Computed values

Crystal; Space group; Theory; Result
Ce3InP; Pm-3m; PBE; "unit cell volume (Z = 1) 156.2 Å³; volume per atom 31.24 Å³"
MnFe4Co4Ni; P4mm; PBEsol; "unit cell volume (10 atoms) 105.3 Å³; volume per atom 10.53 Å³"
NiO4V; C2/c; HSE06; "unit cell volume 268.6 Å³; number of formula units Z 4"
Ag2CoO2; R-3m; PET-OMat-S (machine-learned potential); unit cell volume (hexagonal axes, 15 atoms) 179.6 Å³
O5RuTi2; Pmn2_1; r²SCAN+U; "unit cell volume 859.2 Å³; number of formula units Z 10; volume per atom 10.74 Å³"
FO4Rb3S; P-43m; PBEsol; unit cell volume (9 atoms) 176.6 Å³
BaRh6Sb3Si; P-6m2; r2SCAN; "unit cell volume 195.9 Å³; number of atoms in the cell 11"
RuTa7; I4/mmm; r2SCAN; "unit cell volume 277.3 Å³; number of formula units Z 2; volume per atom 17.33 Å³"